DFT results

At the r2SCAN+U+rVV10 shifted to the HSE06 gap level, NaCrCl4 (C2/c) shows a refractive index at long wavelengths of 1.82, an electronic permittivity of 3.30, a refractive index at 589 nm of 1.87, a birefringence at long wavelengths of 0.059, a birefringence at 589 nm of 0.070 and a Abbe number of 22.
According to r2SCAN and r2SCAN+rVV10, tetragonal Cu$_2$BeSnTe$_4$ (No. 82) has an electronic permittivity of 13.2, an ionic permittivity of 1.53, a refractive index of 3.63, a birefringence of 0.029, a reflectance below the gap of 0.323 and an electronic polarisability of 40.8 Å³ per formula unit.
At the DFT (PBEsol) level, monoclinic Pb$_3$CdSe$_4$ (No. 12) shows a volume of 27 Å³ per atom.
At the LAK level, Rb2NbO3F (I4mm) (remark: doubtful) shows an electron effective mass of 0.49 electron masses.
According to DFT (r2SCAN), monoclinic Pr$_2$Ni (No. 12) (remark: 4f moments left out) has a magnetic moment of 0.0 μB per atom.
According to PET-OMat-S (machine-learned potential), trigonal GeSn$_{10}$C (No. 156) has an elastic constant C44 of 17.83 GPa, a Poisson's ratio (Hill average) of 0.301, a Vickers hardness (empirical estimate) of 2.735 GPa, a longitudinal speed of sound in a polycrystal of 3.414 km/s, a transverse speed of sound in a polycrystal of 1.821 km/s and an elastic Debye temperature of 190.3 K.
According to DFT (PBEsol), rhombohedral KRhSe$_2$ (No. 160) (-1.5% biaxial strain in the (0001) plane) has a lowest optical phonon at the zone centre (negative if imaginary) of 100.1 cm⁻¹.
At the r2SCAN+rVV10 level, cubic AlPd$_2$Cu (No. 225) shows a density of states within about 0.2 eV of the Fermi level of 0.397 states/eV per atom and a mean Fermi velocity of 7.644 10⁵ m/s.
At the DFT (PBEsol) level, trigonal ordered In$_{0.25}$Ga$_{0.75}$P$_{0.75}$Sb$_{0.25}$ (No. 156) (remark: doubtful) shows a lattice thermal conductivity along the c axis at 300 K of 13.87 W/(m K).
At the r2SCAN+U, scaled to measurement level, AgMgCl3 (R-3) shows an energy of Mn²⁺'s emission from r2SCAN+U of 1.94 eV.
At the r2SCAN+rVV10 level, tetragonal Sn$_4$SbTe$_5$ (No. 87) shows an electrons per atom (filled shells, Sn 5s) of 1.9, a band centre from the Fermi level (filled shells, Sn 5s) of -6.88 eV, an electrons per atom (filled shells, Sn 5p) of 2.0, an electrons per atom (filled shells, Sb 5s) of 1.9, a band centre from the Fermi level (filled shells, Sb 5s) of -9.39 eV and an electrons per atom (filled shells, Sb 5p) of 2.9.
According to DFT (r2SCAN), La4AuIn3 (P4/mmm) has an electrons per atom (filled shells, In 5s) of 1.2, a band centre from the Fermi level (filled shells, In 5s) of -5.27 eV, an electrons per atom (filled shells, In 5p) of 2.0 and a band centre from the Fermi level (filled shells, In 5p) of -1.39 eV.
According to r2SCAN+U, olivine nickel(III) phosphate has a mean phonon frequency (Ni) of 251 cm-1, a mean phonon frequency (P) of 571 cm-1 and a mean phonon frequency (O) of 497 cm-1.
At the DFT (PBEsol) level, monoclinic Ca$_2$Mn$_2$SbAsH$_2$ (No. 11) (2 + 2 superlattice) (remark: not the ground state) shows a formation energy of -0.5 eV per atom.
According to DFT (r2SCAN), orthorhombic Mg$_3$TiSn$_2$N$_6$ (No. 26) has a magnetic moment of 0.0 μB per atom.
According to HSE06+SOC, p-type transport in rhombohedral ordered Mg$_{0.5}$Zn$_{0.5}$Se$_{0.5}$S$_{0.5}$ (No. 160) has a Seebeck coefficient at 900 K (doping 1e+18 per cm³) of 652 μV/K, a Seebeck coefficient at 900 K (doping 1e+19 per cm³) of 455 μV/K, a Seebeck coefficient at 900 K (doping 1e+20 per cm³) of 265 μV/K and a Seebeck coefficient at 900 K (doping 1e+21 per cm³) of 119 μV/K.